Computed values

Within HSE06 hybrid DFT, As on Ge's site in SrCa3Ge2 [Pmc21] (site 2b at 0.5 0.15 0.28) is found to have a (0/+) donor level above the valence band of 0.82 eV and a (0/+) donor level below the conduction band of 0.00 eV.
A Cr atom occupying an In lattice site (CrIn) in AgInGeTe₄ [I4̄] was studied in HSE06 hybrid DFT, where its (−/0) acceptor level above the valence band equals 0.43 eV and its (−/0) acceptor level below the conduction band equals 0.92 eV.
A Mg atom occupying a Cu lattice site (MgCu) in AgCu₂PS₄ [Pmn2₁] was studied in HSE06 hybrid DFT, where its (−/+) transition level above the valence band equals 2.07 eV and its (−/+) transition level below the conduction band equals 0.35 eV.
A Sr-on-Zn antisite (SrZn) in Sr₂ZnN₂ [I4/mmm] was studied in DD-RSH-CAM, where its (0/+) donor level above the valence band equals 0.81 eV and its (0/+) donor level below the conduction band equals 1.18 eV.
Within PBE0, an Al–Ti defect pair (AlHf–TiHf) in HZO [Pc] (compositionally ordered alloy) (remark: Al_Hf–Ti_Hf(+1) can rearrange into a lower defect; Al_Hf–Ti_Hf can rearrange into a lower defect; the host may rearrange around Al_Hf–Ti_Hf(+1)) is found to have a (0/+) donor level above the valence band of 1.01 eV.
Within r2SCAN with HSE06 band edges, a H interstitial (Hᵢ) in GaAl₃O₆ [P1̄] is found to have a (−/+) transition level above the valence band of 4.29 eV and a (−/+) transition level below the conduction band of 1.48 eV.
A Mg vacancy defect (VMg) in magnesium arsenide [Ia3̄] was studied in r2SCAN with HSE06 band edges, where its (2−/−) double acceptor level above the valence band equals 0.93 eV and its (2−/−) double acceptor level below the conduction band equals 1.12 eV.
A Mg atom occupying an Y lattice site (MgY) in yttrium gallium garnet [Ia3̄d] was studied in HSE06 hybrid DFT (remark: further charges may be stable), where its (0/+) donor level above the valence band equals 0.17 eV, its (0/+) donor level below the conduction band equals 5.18 eV, its (−/0) acceptor level above the valence band equals 0.99 eV and its (−/0) acceptor level below the conduction band equals 4.36 eV.
O vacancy in SrHg2O2Cl2 [P21/c] (site 4e at 0.15 0.68 0.73) was studied in HSE06 hybrid DFT (remark: further charges may be stable), where its (0/2+) transition level above the valence band equals 1.46 eV and its (0/2+) transition level below the conduction band equals 1.62 eV.
A N vacancy defect (VN) in Sr₂TaN₃ [C2/c] (Wyckoff position 8f (0.17, 0.34, 0.37)) was studied in r2SCAN with HSE06 band edges (remark: further charges may be stable), where its (+/2+) double donor level above the valence band equals 1.05 eV, its (+/2+) double donor level below the conduction band equals 2.46 eV, its (0/+) donor level above the valence band equals 2.60 eV, its (0/+) donor level below the conduction band equals 0.92 eV, its (−/0) acceptor level above the valence band equals 3.17 eV and its (−/0) acceptor level below the conduction band equals 0.35 eV.
A H interstitial (Hᵢ) in Ca₄Nb₂O₉ [P2₁/c] was studied in HSE06 hybrid DFT, where its (−/+) transition level above the valence band equals 4.28 eV and its (−/+) transition level below the conduction band equals 0.67 eV.
A H interstitial (Hᵢ) in BeZnSi₂P₄ [I4̄] was studied in r2SCAN with HSE06 band edges, where its (−/+) transition level above the valence band equals 1.35 eV and its (−/+) transition level below the conduction band equals 0.61 eV.
Within r2SCAN with HSE06 band edges, Si on V's site in AlV3O9 [C2/c] (site 4e at 0 0.49 0.25) (remark: further charges may be stable) is found to have a (−/0) acceptor level above the valence band of 1.77 eV and a (−/0) acceptor level below the conduction band of 2.12 eV.
A Cd-on-Cu antisite (CdCu) in Cu₂CdSiS₄ [Pmn2₁] was studied in r2SCAN with HSE06 band edges (remark: further charges may be stable), where its (0/+) donor level above the valence band equals 2.29 eV and its (0/+) donor level below the conduction band equals 0.04 eV.
A S atom occupying a Cl lattice site (SCl) in α-beryllium chloride [Ibam] was studied in DD-RSH-CAM, where its (0/+) donor level above the valence band equals 2.81 eV, its (0/+) donor level below the conduction band equals 7.33 eV, its (−/0) acceptor level above the valence band equals 5.07 eV and its (−/0) acceptor level below the conduction band equals 5.08 eV.
Within HSE06 hybrid DFT, a F atom occupying a S lattice site (FS) in niobium trisulfide [P2₁/c] (crystallographic site 4e, x/a = 0.13, y/b = 0.07, z/c = 0.92) (remark: further charges may be stable) is found to have a (−/0) acceptor level above the valence band of 0.76 eV and a (−/0) acceptor level below the conduction band of 0.34 eV.